Simulation summary

Ba2PbGeO6 in P4/mmm by SevenNet-l3i5 (machine-learned potential) => polycrystalline shear modulus in the Voigt-Reuss-Hill approximation 73.42 GPa, Young's modulus E in the Hill approximation 179.9 GPa, elastic modulus C11 209.2 GPa, elastic modulus C12 66.57 GPa, elastic modulus C13 56.21 GPa, elastic modulus C33 205.9 GPa